Crystal, Symmetry, Case, expt., Theory, Remark, Result
TlZn(SO4)Cl, P21/c, -, -, DFT (r2SCAN), -, electron DOS mass m_de 0.96 m_0; 300 K effective density of conduction-band states N_C 2.4e+19 per cm³; energy separation between the two lowest conduction bands 0.20 eV; valence-band hole effective mass 4.2 m_0; m_dh* 4.0 m_0; effective valence band density of states (300 K) 2e+20 per cm³
Bi_Si at the MoSi2(110)/Si(001) interface, -, 1.12 x 10^14 cm^-2, -, hybrid DFT (HSE06), a nearly equal site gives another shift; an idealized interface; the same calculation in r2SCAN failed its lab check, "n-type SBH modulation by the interfacial dopant, relative to the undoped contact -0.07 eV"
LaIrSb, P63/mmc, -, -, DFT (PBEsol), -, lowest optical phonon frequency at Γ (imaginary shown as negative) 51.29 cm-1
SrNa2SiTe4, I-42m, -, -, DFT (r2SCAN), -, lowest optical phonon frequency at Γ (imaginary shown as negative) 24.23 cm-1
LiAm2RuO6, P21/c, ruthenium-99 Mössbauer spectra, -, DFT (r2SCAN), -, δ(Ru) relative to metallic Ru -0.06 mm/s; Ru quadrupole coupling constant -0.16 mm/s; EFG V_zz (Ru) -2.01 ×10²¹ V/m²; EFG asymmetry parameter η at the Ru site 0.96
MgMn8Si10O30, P1, -, -, hybrid DFT (HSE06), -, calculated energy band gap 1.73 eV
CeB2C2, P4/mbm, -, -, DFT (r2SCAN), -, logarithmic volume derivative of the magnetic moment 1.49; B 129 GPa
cubic BaF2, Fm-3m, -, a = 6.19 Å, r2SCANh, -, length of lattice vector a 6.187 Å
HfNbInC, P-3m1, -, -, MACE-MPA-0 (machine-learned potential), -, second-order elastic constant C44 85.72 GPa; Hill-averaged Poisson ratio 0.259; longitudinal sound velocity v_l (polycrystalline) 5.270 km/s; polycrystalline shear wave velocity 3.004 km/s; elastic-constant Debye temperature T_D 386.5 K
WSe3, Im-3, -1% biaxial strain in the (001) plane, -, hybrid DFT (HSE06), -, calculated energy band gap 0.00 eV
Sr4ZnTi3O12, Im-3m, -, -, DFT (r2SCAN), -, volume per atom 12.1 A^3/atom
NiCo6Ge, P-6m2, -, -, DFT (PBEsol), -, density of states within about 0.2 eV of the Fermi energy 1.144 states/eV per atom; spin polarisation near the Fermi level -68.72 %; highest spin moment of any atom 1.483 Bohr magnetons
ZnGa2Te4(100) [I-4] with a Sr2Nb2O7(010) [Cmc21] overlayer, -, -, -, r2SCAN+rVV10, -, interfacial work of separation 0.18 J m-2; shortest film–substrate distance 3.13 Å; interface dipole 0.08 eV
InMoO4, C2/c, -, -, r2SCAN+U, -, "RMS atomic displacement (In, a axis, 298 K) 0.073 Å; root-mean-square displacement of indium atoms along b at 298 K 0.081 Å; In c-axis RMS displacement at 298 K 0.072 Å; RMS atomic displacement (Mo, a axis, 298 K) 0.060 Å; root-mean-square displacement of molybdenum atoms along b at 298 K 0.069 Å; Mo c-axis RMS displacement at 298 K 0.056 Å"
scheelite HfGeO4, -, -, -, hybrid DFT (HSE06), -, calculated energy band gap 6.21 eV
CdBeO2, I-42d, -, -, DFT (r2SCAN), -, EFG V_zz (Cd) 12.6 ×10²¹ V/m²; EFG asymmetry parameter η at the Cd site 0.00; EFG V_zz (Be) 0.00 ×10²¹ V/m²; EFG V_zz (O) -1.76 ×10²¹ V/m²; EFG asymmetry parameter η at the O site 0.98; abs(C_Q) for O 1.09 MHz
TeOF2, P21, "antisite fluorine on the oxygen sublattice (FO), 2a position with (x, y, z) = (0.2, 0.54, 0.94)", -, r2SCAN+rVV10 with HSE06 band edges, further charges may be stable, "ZPL (h⁺ capture at q = -1) 3.35 eV; relaxation energy for hole capture in charge state -1 1.74 eV; mean phonon energy E_ph for capture of a hole by the -1 charge state 36 meV; ΔE_b (classical, nonradiative hole capture, q = -1) 0.37 eV; PL peak position for radiative hole capture by the -1 charge state 1.61 eV; PL FWHM (300 K, hole capture, initial charge -1) 0.76 eV"
Sc4Mg2Zr, Cmmm, -, -, DFT (r2SCAN), -, EFG V_zz (Mg) 0.60 ×10²¹ V/m²; EFG asymmetry parameter η at the Mg site 1; abs(C_Q) for Mg 2.91 MHz; highest Mg NQR frequency 0.770 MHz; EFG V_zz (Zr) 1.96 ×10²¹ V/m²; EFG asymmetry parameter η at the Zr site 0.82
TaSe2, P-6m2, -, -, r2SCAN+rVV10, the magnetic order is undecided, maximum magnetic moment on an individual atom 0.40 Bohr magnetons; volume magnetization μ_0M 0.14 T; magnitude of the spin polarisation of the Fermi-level density of states 38 %; FM stabilisation energy against the most favourable competing order 2 meV per magnetic atom
ScZr2In3, Cmmm, -, -, DFT (r2SCAN), -, Sc 3d partial density of states at the Fermi level per eV per Sc atom 0.62; Zr 4d partial density of states at the Fermi level per eV per Zr atom 0.87; In 5s partial density of states at the Fermi level per eV per In atom 0.022; In 5p partial density of states at the Fermi level per eV per In atom 0.18
VP2O7, P21, -, -, r2SCAN+U, -, OER overpotential 1.00 V; free energy change from *OH to *O 1.11 eV; ΔG_OH* 0.65 eV; absolute deviation of the OH* → O* reaction free energy from 1.6 eV 0.49 eV
SrPdZnGa, R3m, -, -, DFT (PBEsol), -, ρ(300 K) 29.4 μΩ·cm
BaFeO6I, P312, -, -, r2SCAN+rVV10, not the ground state, heat of formation -1.57 eV/atom
LiCdAs, R-3m, -, -, rVV10, -, volume per atom 22.5 A^3/atom